We ran r2SCAN on Zn₂SeS (P3m1, trigonal) (remark: signs depend on the cell's orientation) and found that its second harmonic generation (SHG) coefficient d33 is -17.2 pm/V, its second harmonic generation (SHG) coefficient d31 is 6.11 pm/V and its second harmonic generation (SHG) coefficient d22 is -1.50 pm/V.
When NdAl₃(BO₃)₄ (R32, rhombohedral) is calculated with r2SCAN (remark: signs depend on the cell's orientation), the second harmonic generation (SHG) coefficient d11 is -2.01 pm/V.